Simulation summary

formula; space group; method; result
NaAsSe₂; R3̄m; PBE+D3(BJ); volume of the conventional unit cell (hexagonal axes, Z = 3) 268.8 Å³
K₂ZnSe₂; Ibam; r2SCAN+rVV10; volume of the conventional unit cell (Z = 4) 574.6 Å³
Mg2HgZn5Te8; P3m1; r2SCAN+rVV10; "volume of the conventional unit cell 482.7 Å³; number of atoms in the cell 16"
Be₄Se₃O; P4̄3m; N12-SX; "volume of the conventional unit cell 111.9 Å³; number of formula units Z 1"
Sb₃SeS; Cmcm; r2SCAN+D3(BJ); "volume of the conventional unit cell 535.4 Å³; number of atoms in the cell 20"
BeSiN2; P-6m2; PW91; "volume of the conventional unit cell 39.02 Å³; number of formula units Z 1"
RbNaCuBr4; I-4m2; GGA-PBEsol; "volume of the conventional unit cell (14 atoms) 495.3 Å³; volume per atom 35.38 Å³"
BaSn2O3; Cmcm; GGA-PBEsol; "volume of the conventional unit cell 485.9 Å³; number of formula units Z 4; volume per atom 20.24 Å³"
Sr4SiGeO8; F222; rigid-ion Morse (force field); "volume of the conventional unit cell 904.6 Å³; number of formula units Z 4"
AgCu; I41/amd; SevenNet-l3i5 (machine-learned potential); "volume of the conventional unit cell 120.0 Å³; number of atoms in the cell 8"
Li₂HCl; R3̄m; MACE-MPA-0 (machine-learned potential); "volume of the conventional unit cell (hexagonal axes) 159.8 Å³; number of atoms in the cell 12"
TiVSi; P4/nmm; AM05; volume of the conventional unit cell (6 atoms) 84.33 Å³
Ba₂Sr₂CuAsS₃; P6₃/mmc; r²SCAN; volume of the conventional unit cell (18 atoms) 505.4 Å³
tetragonal YOCl; P4/nmm; GGA-PBEsol; "volume of the conventional unit cell (Z = 2) 97.80 Å³; volume per atom 16.30 Å³"
PbGeSeTe; R3m; MACE-MPA-0 (machine-learned potential); "volume of the conventional unit cell (hexagonal axes) 352.6 Å³; number of atoms in the cell 12; volume per atom 29.38 Å³"
TiOS; Cmmm; GGA-PBE; volume of the conventional unit cell (Z = 4) 173.8 Å³
La2C2Cl; C2/c; r2SCAN+rVV10; "volume of the conventional unit cell 413.8 Å³; number of formula units Z 4"
Na₂SiO₃; Cmc2₁; HSEsol; volume of the conventional unit cell (24 atoms) 301.7 Å³
MgTiCuGa; Pmmm; rMS-RPBEl; volume of the conventional unit cell (4 atoms) 63.25 Å³
CsCdAs₃O₆; R3; GGA-PBEsol; "volume of the conventional unit cell (hexagonal axes, Z = 3) 656.4 Å³; volume per atom 19.89 Å³"
Nb₃Cu₂AuZn₆; Cmmm; BEEF-vdW; "volume of the conventional unit cell 371.1 Å³; number of formula units Z 2"
Heusler ScNi₂In; -; GGA-PBEsol; "volume of the conventional unit cell 236.5 Å³; number of formula units Z 4"
MnGaSi; I4/mmm; r²SCAN; volume of the conventional unit cell (12 atoms) 169.2 Å³
rock-salt ZnO; Fm3̄m; GGA-PBEsol; "volume of the conventional unit cell 78.09 Å³; number of formula units Z 4"